HSE06 predicts that a Ti_Si center in a-Si0.3636N0.1818O0.4545 (mean over sites) (remark: this method missed its lab check in oxides; a learned potential made the glass; HSE06 spreads holes too much in silica; only 3 of 6 sites gave a value; often inside a band) has a vertical level position in the gap measured from EV, charge change -1 to -2 of 6.45 eV and an EC − Et, vertical transition -1 → -2 of -1.17 eV. HSE06 predicts that a Bi_Zr center in a-Zr0.1667Si0.1667O0.6667 (mean over sites) (remark: this method missed its lab check; a learned potential made the glass) has a vertical level position in the gap measured from EV, charge change -1 to 0 of 0.19 eV, an EC − Et, vertical transition -1 → 0 of 5.39 eV, a vertical level position in the gap measured from EV, charge change -2 to -1 of 3.25 eV and an EC − Et, vertical transition -2 → -1 of 2.31 eV. HSE06 gives W on Si's site in amorphous Si2N2O (mean over sites) (remark: this method missed its lab check in oxides; a learned potential made the glass) a vertical level position in the gap measured from EV, charge change 0 to -1 of 4.37 eV, an EC − Et, vertical transition 0 → -1 of 0.31 eV, a vertical level position in the gap measured from EV, charge change -1 to 0 of 1.56 eV and an EC − Et, vertical transition -1 → 0 of 3.12 eV. HSE06 predicts that a Co_i center in a-La0.4O0.6 (mean over sites) (remark: this method missed its lab check; a learned potential made the glass; only 1 of 5 sites gave a value) has a vertical level position in the gap measured from EV, charge change +3 to +4 of -0.46 eV and an EC − Et, vertical transition +3 → +4 of 5.27 eV. HSE06 predicts that interstitial Cu in amorphous La2Hf2O7 (mean over sites) (remark: this method missed its lab check; a learned potential made the glass; only 1 of 6 sites gave a value) has a vertical level position in the gap measured from EV, charge change +2 to +3 of 0.11 eV and an EC − Et, vertical transition +2 → +3 of 5.23 eV. HSE06 gives N on O's site in amorphous ZrO2 (mean over sites) (remark: this method missed its lab check; a learned potential made the glass) a vertical level position in the gap measured from EV, charge change 0 to +1 of 0.24 eV, an EC − Et, vertical transition 0 → +1 of 5.01 eV, a vertical level position in the gap measured from EV, charge change 0 to -1 of 3.22 eV, an EC − Et, vertical transition 0 → -1 of 1.99 eV, a vertical level position in the gap measured from EV, charge change -1 to 0 of 0.81 eV and an EC − Et, vertical transition -1 → 0 of 4.40 eV.